DFT results

amorphous Zn0.41In0.38Sn0.21O1.4 | r2SCAN with HSE06's shift (remark: a learned potential made the glass) | refractive index at 633 nm: 2.119
amorphous Si–C–H (60 at.% Si, 19 at.% C and 21 at.% H, density 2.053 g/cm³) | r2SCAN with HSE06's shift (remark: a learned potential made the glass; this method failed a lab check: refractive index) | refractive index at 633 nm: 3.266